AgP15 (P-1), C_{P}, crystallographic site 2i, (x, y, z) = (0.12, 0.65, 0.64) | r2SCAN+rVV10 with HSE06 band edges | zero phonon line (electron capture at charge 0): 1.04 eV | relaxation energy (electron capture at charge 0): 0.16 eV | mean phonon energy (electron capture at charge 0): 34 meV | lower bound on the Huang Rhys factor (electron capture at charge 0): 4.7 | classical barrier to nonradiative capture (electron capture at charge 0): 1.22 eV | emission peak if radiative (electron capture at charge 0): 0.88 eV
KSb (P21/c) | HSE06 | calculated least direct gap: 1.25 eV | calculated band gap with spin-orbit coupling: 1.18 eV | calculated least direct gap with spin-orbit coupling: 1.20 eV; vs experiment: band gap = 0.9 eV
ReCo2Si (Fm-3m) | PBEsol | calculated band gap: 0.00 eV
CaZnAsBr (R-3m) | r2SCAN+rVV10 shifted to the HSE06 gap | calculated onset above band gap: 0.73 eV | onset of direct absorption at 10 per μm: 2.90 eV | direct absorption at 589 nm: 0.040 per μm | efficiency of an ideal solar cell 0.5 μm thick by direct absorption: 9.5 %
Zr3Ag4 (I4/mmm) | r2SCAN | volume: 19.5 Å³ per atom
PbNp2Br8 (C2/m) | r2SCAN+rVV10 | magnetisation: 0.27 T
LaGaBiSb (C222_1) | r2SCAN+rVV10 | elastic constant (C44): 30.2 GPa | elastic constant (C55): 58.2 GPa | elastic constant (C66): 31.7 GPa
TaCoAl (P-62m) | r2SCAN | resistivity times mean free path along worst axis: 128 ×10⁻¹⁶ Ω m² | spin polarisation of current: 94 %
cation-ordered rock-salt Li3NbO4 | r2SCAN | strongest infrared line: 258 cm-1 | strongest infrared line's intensity: 2037 km/mol | total infrared intensity: 6347 km/mol | highest polar longitudinal frequency: 830 cm-1
GdCu2 (Imma) | r2SCAN | calculated band gap: 0.00 eV
LaSi2P6 (Cmc2_1), Se_{P}, 8b position, fractional coordinates 0.21, 0.12, 0.04 | r2SCAN with HSE06 band edges | transition level above valence band (+1/-1): 1.18 eV | transition level below conduction band (+1/-1): 0.28 eV
Sn(NH3)2F4 (P2_1/c) | r2SCAN+rVV10 | gap slope with pressure: 13.8 meV/GPa | calculated gap slope with log volume: -0.31 eV | calculated least direct gap slope with log volume: -0.31 eV | hydrostatic bulk modulus: 22.2 GPa